Zn3Co2La2 (space group C2/m) by r²SCAN → cell volume V (Z = 2) 268.2 Å³
RhLaTe (space group F-43m) by PET-OMAD-S (machine-learned potential) → cell volume V (Z = 4) 296.8 Å³
GeSi4 (space group R-3m) by PET-OMAD-S (machine-learned potential) → cell volume V (hexagonal axes) 614.6 Å³, number of formula units Z 6
VHfSi4 (space group Amm2) by PET-OMat-S (machine-learned potential) → cell volume V (Z = 2) 177.2 Å³
IrHf2Si2 (space group P4/mbm) by r²SCAN → cell volume V (Z = 2) 161.4 Å³
ordered GaAs0.25Sb0.75 (space group I-42m) by vdW-DF-C09 → cell volume V 442.8 Å³, number of atoms in the cell 16
In2RhIrFe2Hf2 (space group P-4m2) by N12 → cell volume V (8 atoms) 124.7 Å³
TiRhInO5 (space group Cc) by r²SCAN → cell volume V (Z = 4) 369.0 Å³, volume per atom 11.53 Å³
AlBeSc (space group R-3m) by PBE → cell volume V (hexagonal axes, 54 atoms) 845.6 Å³, volume per atom 15.66 Å³
Mn3Ge (space group Fm-3m) by r²SCAN+rVV10 → cell volume V 218.8 Å³, number of atoms in the cell 16
Cu3Ru6Sb8 (space group P-3m1) by r²SCAN → cell volume V (Z = 1) 317.7 Å³
PtCdSi (space group Pnma) by r²SCAN → cell volume V (12 atoms) 202.9 Å³
rutile-type RuO2 by MS1 → cell volume V (Z = 2) 63.18 Å³, volume per atom 10.53 Å³
Tl4CsI5 (space group Cmmm) by r²SCAN+rVV10 → cell volume V (Z = 2) 806.0 Å³, volume per atom 40.30 Å³
Al2Co2Ge (space group P-3m1) by r²SCAN → cell volume V (Z = 1) 66.00 Å³, volume per atom 13.20 Å³
Al2Ru (space group I4/mmm) by GAM → cell volume V 82.36 Å³, number of formula units Z 2
Tl2CdGeTe4 (space group I-42m) by PBE → cell volume V (16 atoms) 544.5 Å³
ReW3S2Se6 (space group Pm) by PBE+D3(BJ) → cell volume V 228.2 Å³, number of atoms in the cell 12
Al4NiLu (space group Cmcm) by PBE → cell volume V (Z = 4) 405.1 Å³
VBaO3 (space group Pm-3m) by r²SCAN → cell volume V (5 atoms) 61.09 Å³
TaLaCa2Se6 (space group R-3) by PET-OMat-S (machine-learned potential) → cell volume V (hexagonal axes) 875.3 Å³, number of formula units Z 3, volume per atom 29.18 Å³
SnGe2S6 (space group C2) by PBEsol → cell volume V (Z = 2) 430.6 Å³
Ba2SmNbO6 (space group Fm-3m) by r²SCAN → cell volume V 628.4 Å³, number of atoms in the cell 40, volume per atom 15.71 Å³
rutile NiF2 (space group P42/mnm) by PBE0 → cell volume V 67.32 Å³, number of formula units Z 2
Ru4OsCrTa6 (space group Immm) by PET-OMAD-S (machine-learned potential) → cell volume V 367.9 Å³, number of atoms in the cell 24
ordered ZnTe0.25Se0.75 (space group Pmm2) by r²SCAN+rVV10 → cell volume V 190.2 Å³, number of atoms in the cell 8, volume per atom 23.77 Å³
MgCd2SeTe2 (space group Imm2) by OFR2 → cell volume V 377.2 Å³, number of atoms in the cell 12, volume per atom 31.44 Å³
SrPbF6 (space group Fm-3m) by HSE06 → cell volume V (Z = 4) 718.5 Å³
CuCo (space group P-6m2) by PBE → cell volume V (2 atoms) 22.90 Å³, volume per atom 11.45 Å³
Al4SeS3H4 (space group P1) by optB88-vdW (remark: doubtful: the cell isn't fully relaxed) → cell volume V (Z = 1) 235.3 Å³
B1 LiBr by PBEsol → cell volume V 158.3 Å³, number of atoms in the cell 8
WP2 (space group C2/m) by PBEsol → cell volume V (Z = 4) 173.3 Å³